Calculated properties

## GaSiTe (R-3m, #166)
r2SCAN+rVV10 results
monolayer electron affinity: 3.66 eV
overall nucleus-to-nucleus thickness of the 2D sheet: 8.08 Å
layer strain upon isolation from the bulk: 0.0 %
interlayer spacing in the crystal: 11.62 Å
shortest interlayer contact: 4.22 Å

## ZnGeF4 (P-1, #2)
r2SCAN+rVV10 results
monolayer electron affinity: 1.57 eV
overall nucleus-to-nucleus thickness of the 2D sheet: 5.06 Å
interlayer spacing in the crystal: 6.13 Å
shortest interlayer contact: 2.79 Å